Computed values

## Hf3Pd2Cu2As4 (space group Pm)
r2SCAN results
ΔE_hull: 73 meV per atom
E_coh: 4.91 eV per atom
density of states at the Fermi level: 0.37 per eV per atom
bare electronic specific heat coefficient γ: 9.5 mJ/(mol K²)
density ρ: 10.18 g/cm^3
SOC-corrected formation energy: -0.672 eV per atom

## As3Mn5Sr (space group Cmcm)
r2SCAN results
ΔE_hull: 97 meV per atom
E_coh: 3.49 eV per atom
density of states at the Fermi level: 0.49 per eV per atom
bare electronic specific heat coefficient γ: 10.26 mJ/(mol K²)
density ρ: 5.97 g/cm^3

## Ba4InRh (space group C2/c)
r2SCAN results
ΔE_hull: 25 meV per atom
E_coh: 2.98 eV per atom
density of states at the Fermi level: 0.50 per eV per atom
bare electronic specific heat coefficient γ: 7.08 mJ/(mol K²)
density ρ: 5.30 g/cm^3

## Ba2MgAu3Sb4 (space group P-4m2)
r2SCAN+rVV10 results
ΔE_hull: 53 meV per atom
E_coh: 3.61 eV per atom
density of states at the Fermi level: 0.13 per eV per atom
bare electronic specific heat coefficient γ: 3.1 mJ/(mol K²)
density ρ: 8.49 g/cm^3
SOC-corrected formation energy: -0.723 eV per atom

## Co3Ga7 (space group Im-3m)
r2SCAN results
ΔE_hull: 105 meV per atom
E_coh: 3.50 eV per atom
density of states at the Fermi level: 0.43 per eV per atom
bare electronic specific heat coefficient γ: 10.1 mJ/(mol K²)
density ρ: 7.52 g/cm^3

## CuMgNi2 (space group I4/mmm)
r2SCAN results
ΔE_hull: 122 meV per atom
E_coh: 3.73 eV per atom
density of states at the Fermi level: 0.56 per eV per atom
bare electronic specific heat coefficient γ: 5.32 mJ/(mol K²)
density ρ: 7.08 g/cm^3

## Nb3SbTe3 (space group P63/m)
r2SCAN+rVV10 results
ΔE_hull: 8 meV per atom
E_coh: 4.88 eV per atom
density of states at the Fermi level: 0.32 per eV per atom
bare electronic specific heat coefficient γ: 5.32 mJ/(mol K²)
density ρ: 7.25 g/cm^3
SOC-corrected formation energy: -0.500 eV per atom

## CaGe2IrY (space group C2/m)
r2SCAN results
ΔE_hull: 18 meV per atom
E_coh: 5.11 eV per atom
density of states at the Fermi level: 0.34 per eV per atom
bare electronic specific heat coefficient γ: 4.00 mJ/(mol K²)
density ρ: 7.33 g/cm^3
SOC-corrected formation energy: -0.890 eV per atom

## Bi2SbZr4 (space group I-42d)
r2SCAN results
ΔE_hull: 50 meV per atom
E_coh: 4.81 eV per atom
density of states at the Fermi level: 0.63 per eV per atom
bare electronic specific heat coefficient γ: 10.43 mJ/(mol K²)
density ρ: 8.92 g/cm^3
SOC-corrected formation energy: -0.522 eV per atom

## AgAu4CaMg2 (space group R-3m)
r2SCAN results
ΔE_hull: 91 meV per atom
E_coh: 3.26 eV per atom
density of states at the Fermi level: 0.31 per eV per atom
bare electronic specific heat coefficient γ: 5.92 mJ/(mol K²)
density ρ: 10.35 g/cm^3
SOC-corrected formation energy: -0.500 eV per atom

## CoPt3 (space group R-3m)
r2SCAN results
ΔE_hull: 54 meV per atom
E_coh: 5.52 eV per atom
density of states at the Fermi level: 0.92 per eV per atom
bare electronic specific heat coefficient γ: 8.64 mJ/(mol K²)
density ρ: 18.53 g/cm^3
SOC-corrected formation energy: -0.069 eV per atom

## Sr2Ag4Zn (space group P21/m)
r2SCAN results
ΔE_hull: 43 meV per atom
E_coh: 2.59 eV per atom
density of states at the Fermi level: 0.39 per eV per atom
bare electronic specific heat coefficient γ: 6.51 mJ/(mol K²)
density ρ: 6.53 g/cm^3

## Al2MoZn (space group I-4m2)
r2SCAN results
ΔE_hull: 0.0 meV per atom
E_coh: 3.87 eV per atom
density of states at the Fermi level: 0.06 per eV per atom
bare electronic specific heat coefficient γ: 0.52 mJ/(mol K²)
density ρ: 6.17 g/cm^3

## CuIn4S8Sb (space group R3m)
r2SCAN results
ΔE_hull: 39 meV per atom
E_coh: 3.45 eV per atom
density of states at the Fermi level: 0.018 per eV per atom
bare electronic specific heat coefficient γ: 0.6 mJ/(mol K²)
density ρ: 4.72 g/cm^3
SOC-corrected formation energy: -0.611 eV per atom

## BiNbTi2 (space group P4/mmm)
r2SCAN results
ΔE_hull: 19 meV per atom
E_coh: 4.69 eV per atom
density of states at the Fermi level: 0.74 per eV per atom
bare electronic specific heat coefficient γ: 7.00 mJ/(mol K²)
density ρ: 8.72 g/cm^3
SOC-corrected formation energy: -0.141 eV per atom

## TaNi4Rh (space group F-43m)
r2SCAN results
ΔE_hull: 3 meV per atom
E_coh: 5.63 eV per atom
density of states at the Fermi level: 0.72 per eV per atom
bare electronic specific heat coefficient γ: 10.14 mJ/(mol K²)
density ρ: 12 g/cm^3
SOC-corrected formation energy: -0.296 eV per atom

## Se3Ti2 (space group Cc)
r2SCAN results
ΔE_hull: 6 meV per atom
E_coh: 4.74 eV per atom
density of states at the Fermi level: 0.41 per eV per atom
bare electronic specific heat coefficient γ: 4.80 mJ/(mol K²)
density ρ: 5.44 g/cm^3

## NdOs4P12 (space group Im-3)
r2SCAN results
remark: 4f levels left out
ΔE_hull: 15 meV per atom
density of states at the Fermi level: 0.28 per eV per atom
bare electronic specific heat coefficient γ: 11.1 mJ/(mol K²)
density ρ: 7.98 g/cm^3
SOC-corrected formation energy: -0.674 eV per atom

## CaAcZn2 (space group Fm-3m)
r2SCAN results
ΔE_hull: 0.0 meV per atom
E_coh: 2.42 eV per atom
density of states at the Fermi level: 0.63 per eV per atom
bare electronic specific heat coefficient γ: 5.96 mJ/(mol K²)
density ρ: 6.03 g/cm^3
SOC-corrected formation energy: -0.282 eV per atom

## Au2Hf3Zn4 (space group C2/m)
r2SCAN results
ΔE_hull: 30 meV per atom
E_coh: 3.91 eV per atom
density of states at the Fermi level: 0.63 per eV per atom
bare electronic specific heat coefficient γ: 13.23 mJ/(mol K²)
density ρ: 12.86 g/cm^3
SOC-corrected formation energy: -0.400 eV per atom

## Al4Ba3Zn2 (space group P-6m2)
r2SCAN results
ΔE_hull: 60 meV per atom
E_coh: 2.83 eV per atom
density of states at the Fermi level: 0.54 per eV per atom
bare electronic specific heat coefficient γ: 11.43 mJ/(mol K²)
density ρ: 3.92 g/cm^3

## La4N2BrCl (space group P-6m2)
r2SCAN results
ΔE_hull: 0.0 meV per atom
E_coh: 5.26 eV per atom
density of states at the Fermi level: 0.21 per eV per atom
bare electronic specific heat coefficient γ: 4.00 mJ/(mol K²)
density ρ: 6.39 g/cm^3

## La2Ir2Ga3 (space group C2/m)
r2SCAN results
ΔE_hull: 50 meV per atom
E_coh: 5.17 eV per atom
density of states at the Fermi level: 0.55 per eV per atom
bare electronic specific heat coefficient γ: 9.03 mJ/(mol K²)
density ρ: 10 g/cm^3
SOC-corrected formation energy: -0.785 eV per atom

## ZrIrSn (space group F-43m)
r2SCAN results
ΔE_hull: 14 meV per atom
E_coh: 6.18 eV per atom
density of states at the Fermi level: 1.59 per eV per atom
bare electronic specific heat coefficient γ: 11.25 mJ/(mol K²)
density ρ: 10.37 g/cm^3
SOC-corrected formation energy: -0.816 eV per atom

## HfSi2Ta3 (space group Fmm2)
r2SCAN results
ΔE_hull: 34 meV per atom
E_coh: 7.24 eV per atom
density of states at the Fermi level: 0.54 per eV per atom
bare electronic specific heat coefficient γ: 7.62 mJ/(mol K²)
density ρ: 13.02 g/cm^3
SOC-corrected formation energy: -0.658 eV per atom

## Ga2Ir4MgZn (space group P4/mmm)
r2SCAN results
ΔE_hull: 0.0 meV per atom
E_coh: 5.14 eV per atom
density of states at the Fermi level: 0.22 per eV per atom
bare electronic specific heat coefficient γ: 4.08 mJ/(mol K²)
density ρ: 14.99 g/cm^3
SOC-corrected formation energy: -0.436 eV per atom

## LaRhZn (space group C2/m)
r2SCAN results
ΔE_hull: 51 meV per atom
E_coh: 4.27 eV per atom
density of states at the Fermi level: 0.57 per eV per atom
bare electronic specific heat coefficient γ: 3.99 mJ/(mol K²)
density ρ: 8.06 g/cm^3

## CoFe2Se4 (space group Cm)
r2SCAN results
ΔE_hull: 91 meV per atom
E_coh: 3.76 eV per atom
density of states at the Fermi level: 0.38 per eV per atom
bare electronic specific heat coefficient γ: 6.23 mJ/(mol K²)
density ρ: 6.43 g/cm^3

## FeNi8S8 (space group Fm-3m)
r2SCAN results
ΔE_hull: 20 meV per atom
E_coh: 4.31 eV per atom
density of states at the Fermi level: 0.67 per eV per atom
bare electronic specific heat coefficient γ: 26.9 mJ/(mol K²)
density ρ: 5.20 g/cm^3

## CrNi14Sb (space group P4/mmm)
r2SCAN results
ΔE_hull: 46 meV per atom
E_coh: 4.43 eV per atom
density of states at the Fermi level: 1.19 per eV per atom
bare electronic specific heat coefficient γ: 44.8 mJ/(mol K²)
density ρ: 9.21 g/cm^3
SOC-corrected formation energy: 0.015 eV per atom

## BaCrP2Ru (space group I-4m2)
r2SCAN results
ΔE_hull: 19 meV per atom
E_coh: 4.66 eV per atom
density of states at the Fermi level: 0.37 per eV per atom
bare electronic specific heat coefficient γ: 4.30 mJ/(mol K²)
density ρ: 5.83 g/cm^3

## YSnSe (space group P4/nmm)
r2SCAN+rVV10 results
ΔE_hull: 33 meV per atom
E_coh: 4.92 eV per atom
density of states at the Fermi level: 0.36 per eV per atom
bare electronic specific heat coefficient γ: 2.58 mJ/(mol K²)
density ρ: 6.33 g/cm^3
SOC-corrected formation energy: -1.420 eV per atom